Calculated properties

Calculations on Sr2O(CN2) (R-3m, No. 166) with a learned potential, harmonic, on a structure that the potential relaxed and DFT didn't yield an upper-to-lower edge frequency ratio of the lowest phonon band gap (machine-learning potential, 1 if no gap) of 1.48, an EZP (ML potential) of 78.6 meV per atom and a MLIP vibrational entropy S_vib at 298 K of 138.0 J/(mol K).

With PET-MAD, harmonic, on a structure that the potential relaxed and DFT didn't, we obtain for Cu5GaO3S (P2_1/c, No. 14) an upper-to-lower edge frequency ratio of the lowest phonon band gap (machine-learning potential, 1 if no gap) of 1, an EZP (ML potential) of 49.6 meV per atom and a MLIP vibrational entropy S_vib at 298 K of 293 J/(mol K).

Calculations on GaNbWO6 (P2_1, No. 4) with PET-MAD, harmonic, on a structure that the potential relaxed and DFT didn't yield an upper-to-lower edge frequency ratio of the lowest phonon band gap (machine-learning potential, 1 if no gap) of 1.02, an EZP (ML potential) of 70.5 meV per atom and a MLIP vibrational entropy S_vib at 298 K of 158.4 J/(mol K).

With PET-MAD, harmonic, on a structure that the potential relaxed and DFT didn't, we obtain for Cu2CTe3 (P2_1/m, No. 11) an upper-to-lower edge frequency ratio of the lowest phonon band gap (machine-learning potential, 1 if no gap) of 1, an EZP (ML potential) of 44.7 meV per atom and a MLIP vibrational entropy S_vib at 298 K of 239.4 J/(mol K).

With a learned potential, harmonic, on a structure that the potential relaxed and DFT didn't, we obtain for ScInTe3 (R3m, No. 160) an upper-to-lower edge frequency ratio of the lowest phonon band gap (machine-learning potential, 1 if no gap) of 1.14, an EZP (ML potential) of 23.0 meV per atom and a MLIP vibrational entropy S_vib at 298 K of 212.0 J/(mol K).

Calculations on Nb5B3 (Amm2, No. 38) with a learned potential, harmonic, on a structure that the potential relaxed and DFT didn't yield an upper-to-lower edge frequency ratio of the lowest phonon band gap (machine-learning potential, 1 if no gap) of 1.52, an EZP (ML potential) of 62.1 meV per atom and a MLIP vibrational entropy S_vib at 298 K of 151.2 J/(mol K).

With a learned potential, harmonic, on a structure that the potential relaxed and DFT didn't, we obtain for delta-hafnium nitride (HfN) an upper-to-lower edge frequency ratio of the lowest phonon band gap (machine-learning potential, 1 if no gap) of 2.84, an EZP (ML potential) of 60.9 meV per atom and a MLIP vibrational entropy S_vib at 298 K of 44.4 J/(mol K). Measurements on it find a standard entropy of 45.2 J/(mol K) (cubic, 298 K).

Calculations on AgCo2O4 (P2/c, No. 13) with PET-OMat, harmonic, on a structure that the potential relaxed and DFT didn't yield an upper-to-lower edge frequency ratio of the lowest phonon band gap (machine-learning potential, 1 if no gap) of 1, an EZP (ML potential) of 71.0 meV per atom and a MLIP vibrational entropy S_vib at 298 K of 124.6 J/(mol K).